Computed values

Within r²SCAN, CoSi (cobalt monosilicide) (No. 14) is found to have an energy above the hull (EAH) of 29 meV/atom, an energy of cohesion of 5.15 eV per atom, a total density of states (TDOS) at E$_F$ of 0.10 per eV per atom, an unrenormalized Sommerfeld coefficient γ$_0$ of 0.46 mJ/(mol K²) and a density of 6.85 g/cm³. In experiments on CoSi (P213), the Sommerfeld coefficient is 1.3 mJ/(mol K²). In experiments on CoSi (cubic, P213), the density is 6.6 g/cm³.

CoFe$_6$Ge (No. 123) was studied in r²SCAN, where its energy above the hull (EAH) equals 31 meV/atom, its energy of cohesion equals 4.65 eV per atom, its total density of states (TDOS) at E$_F$ equals 0.56 per eV per atom, its unrenormalized Sommerfeld coefficient γ$_0$ equals 10.64 mJ/(mol K²) and its density equals 8.14 g/cm³.

Within r²SCAN, CoCrB$_3$ (No. 63) is found to have an energy above the hull (EAH) of 6 meV/atom, an energy of cohesion of 5.68 eV per atom, a total density of states (TDOS) at E$_F$ of 0.36 per eV per atom, an unrenormalized Sommerfeld coefficient γ$_0$ of 4.20 mJ/(mol K²) and a density of 6.21 g/cm³.

Within r²SCAN, rock-salt NbC (Fm-3m) is found to have an energy above the hull (EAH) of 7 meV/atom, an energy of cohesion of 7.66 eV per atom, a total density of states (TDOS) at E$_F$ of 0.35 per eV per atom, an unrenormalized Sommerfeld coefficient γ$_0$ of 1.66 mJ/(mol K²) and a density of 7.74 g/cm³. Experiment gives it a cohesive energy of 1570 kJ/mol (B1), a Sommerfeld coefficient of 2.84 mJ/(mol K²) (nearly stoichiometric, composition closest to 1:1) and a density of 7.85 g/cm³ (face-centred cubic, theoretical density).

Within r²SCAN, In$_5$PdZr (No. 123) is found to have an energy above the hull (EAH) of 57 meV/atom, an energy of cohesion of 3.46 eV per atom, a total density of states (TDOS) at E$_F$ of 0.37 per eV per atom, an unrenormalized Sommerfeld coefficient γ$_0$ of 6.16 mJ/(mol K²) and a density of 8.25 g/cm³.

Within r²SCAN+rVV10, Y$_8$Sb$_3$Te$_4$S (No. 166) is found to have an energy above the hull (EAH) of 36 meV/atom, an energy of cohesion of 5.12 eV per atom, a total density of states (TDOS) at E$_F$ of 0.36 per eV per atom, an unrenormalized Sommerfeld coefficient γ$_0$ of 13.8 mJ/(mol K²), a density of 5.95 g/cm³ and a formation energy with SOC of -1.601 eV per atom.

Nb3Ni3C (Fd-3m) was studied in r²SCAN, where its energy above the hull (EAH) equals 87 meV/atom, its energy of cohesion equals 6.17 eV per atom, its total density of states (TDOS) at E$_F$ equals 0.90 per eV per atom, its unrenormalized Sommerfeld coefficient γ$_0$ equals 14.77 mJ/(mol K²) and its density equals 8.56 g/cm³.

Co$_2$Zr$_4$AsP (No. 6) was studied in r²SCAN, where its energy above the hull (EAH) equals 25 meV/atom, its energy of cohesion equals 5.69 eV per atom, its total density of states (TDOS) at E$_F$ equals 0.65 per eV per atom, its unrenormalized Sommerfeld coefficient γ$_0$ equals 12.16 mJ/(mol K²) and its density equals 7.10 g/cm³.